DFT results

Within r²SCAN, MnZn₂O₃ (No. 164) is found to have a unit cell volume of 60.99 Å³, a number of atoms in the cell of 6 and a volume per atom of 10.16 Å³. α-copper(II) metavanadate was studied in r²SCAN+rVV10, where its unit-cell volume (9 atoms) equals 96.03 Å³. Within r²SCAN, V6RhSi (Pm-3) is found to have a unit cell volume (8 atoms) of 104.7 Å³. Within PBEsol, Pb₃SnCo₂ (No. 42) is found to have a conventional cell volume (Z = 4) of 469.4 Å³. Within PBE, yttrium orthoniobate (No. 14) is found to have a unit cell volume (Z = 2) of 160.1 Å³. Within PBEsol, Ag₄Cl₂IBr (No. 82) is found to have a cell volume V of 450.7 Å³, a number of formula units Z of 2 and a volume per atom of 28.17 Å³. Within r²SCAN+D3(BJ), vanadyl trifluoride (No. 14) is found to have a cell volume V (Z = 4) of 260.1 Å³. Within r²SCAN, Ag₂Cu₃Pd₄ (No. 71) is found to have a unit-cell volume (Z = 2) of 259.5 Å³ and a volume per atom of 14.42 Å³. PbSc₃S₄ (No. 221) was studied in LDA, where its unit cell volume equals 150.1 Å³ and its number of formula units Z equals 1. Zn₁₅Mn (No. 187) was studied in r²SCAN, where its volume of the conventional unit cell equals 224.8 Å³, its number of atoms in the cell equals 16 and its volume per atom equals 14.05 Å³. Within GFN1-xTB (tight binding), Al₂PAs (No. 160) is found to have a volume of the conventional unit cell (hexagonal axes) of 257.4 Å³, a number of formula units Z of 3 and a volume per atom of 21.45 Å³. Within SevenNet-0 (machine-learned potential), simple cubic elemental bismuth is found to have a volume of the unit cell (1 atom) of 35.27 Å³ and a volume per atom of 35.27 Å³.